Calculated properties

[r2SCAN] ErCuGe (P63mc), (10-10) surface, ending in CuGe over 2 Er: γ_surf = 1.87 J/m²
[r2SCAN+D3(BJ)] CS2 (Cmce) (remark: doubtful): electron effective mass = 1.52 m0
[MACE-MPA-0 (machine-learned potential)] CuMnZrS4 (Imma), neutral Cu on the Zr site (CuZr), 28-atom host supercell, chemical potentials taken from the elemental phases: defect formation enthalpy ΔHf = 4.54 eV
[r2SCAN] Al2CS (P-4m2): Frohlich constant for electrons = 0.414, e⁻ polaron binding energy = 32 meV, electron-polaron mass m_pol = 0.30 m0, Fröhlich α (holes) = 0.650, polaron binding energy for holes = 51 meV
[r2SCAN] PdAg5 (Immm): C_abs/V of a small sphere in water (400–700 nm) = 32 μm²/μm³, C_abs/V of a small sphere in water (700–1350 nm) = 3.2 μm²/μm³
[r2SCAN] Bi3SiO7 (P63): ρλ along the worst axis = 216 ×10⁻¹⁶ Ω m², degree of spin polarization of the current = -95 %
[r2SCAN+U+rVV10] CoSeO3·H2O (P21/c): max. atomic-sphere spin moment ms = 2.60 μB, total energy of the lowest non-AM ordering minus that of the lowest AM ordering = -0.1 meV per magnetic atom
[r2SCAN+rVV10] cubic CdS (111)A/cubic GaAs (111)B interface, lattice match 3: work of separation W_sep = 1.75 J/m², minimum atom–atom separation across the interface = 2.34 Å
[r2SCAN] BaAg4In2 (I4/mcm): elastic constant C11 = 93.2 GPa, elastic constant C12 = 44.3 GPa, elastic constant C13 = 40.2 GPa, elastic constant C33 = 135 GPa, elastic constant C44 = 16.7 GPa, elastic constant C66 = 9.8 GPa
[r2SCAN+DMFT on the frontier bands at 600 K] rutile VO2, bands: r2scan, kelvin: 600: single-axis instantaneous local moment (frontier-band DMFT) = 1.02 μB
[r2SCAN shifted to the HSE06 gap] Gd2O2(CO3) (Ama2): n∞ = 1.87, electronic contribution to the dielectric constant = 3.49, optical constant n at 589 nm = 1.89, long-wavelength birefringence = 0.065, optical birefringence at 589 nm = 0.067, Abbe's number = 51
[r2SCAN+rVV10] CsKPH (P3m1): abs(CQ) for H = 0.118 MHz, highest H NQR frequency = 0.088 MHz
[HSE06] AlCu5 (P2/m): cell volume per atom = 12.4 Å³ per atom
[r2SCAN] La3Ga2Al4 (C2/m): lightness (L*) = 74, a* (CIELAB colour) = 1, color parameter b* = -3, metric chroma C*ab = 3
[r2SCAN] IrAl2 (Fm-3m): rigidity modulus = 45 GPa, Young's modulus E = 124 GPa
[rVV10] SnTe3 (P4/nmm), P4/nmm starting geometry: cell volume per atom = 33.7 Å³ per atom
[PBEsol] Hf6Sn3C4 (P-6m2): cell volume per atom = 16.2 Å³ per atom
[r2SCAN] CoNiCu3Al5 (P4mm), Cd substituting for Al (CdAl) (site 5 of 5), sublattice concentration 1/20: near-Fermi-level density of states (DOS, window half-width ≈ 0.4 eV) = 0.219 states/eV per atom, spin polarisation near the Fermi level = 6.17 %, net spin magnetic moment per cell = 2.588 μB, largest atomic spin magnetic moment = 0.854 μB
[PET-OMat-S (machine-learned potential)] chalcopyrite AgTlTe2, using the AgInTe2 cell parameters: bulk modulus B0 = 39 GPa
[HSE06] Sr2PO3N (Pnma), N on the O site (NO), 8d site (0.23, 0.53, 0.33): (+/0) thermodynamic transition level above the valence band edge = 0.73 eV, (+/0) thermodynamic transition level below the conduction band edge = 4.52 eV, (0/-) thermodynamic transition level above the valence band edge = 1.37 eV, (0/-) thermodynamic transition level below the conduction band edge = 3.88 eV
[r2SCAN] MgLaLuO4 (Aem2): distance from Mg to its farthest first-shell neighbor = 2.062 Å
[r2SCAN] Sr2PdGa3Al4 (P-4m2): ρλ along the worst axis = 47.1 ×10⁻¹⁶ Ω m²
[HSE06] BaO2 (P21/c): calculated energy gap = 4.41 eV
[r2SCAN] Ca3LaIn4 (P4/mmm): interband imaginary permittivity ε″ at 3 eV = 8.5, interband imaginary permittivity ε″ at 5 eV = 4.7